When ordered Sn0.5Si0.5O2 in I4_1md is calculated with SevenNet-0 (machine-learned potential), the unit-cell volume is 246.9 Å³ and the number of atoms in the cell is 24. We ran PET-OMat-S+D3(BJ) (machine-learned potential) on Sc9AlIn2N12 in C2/m and found that its unit-cell volume is 539.1 Å³, its number of formula units Z is 2 and its volume per atom is 11.23 Å³.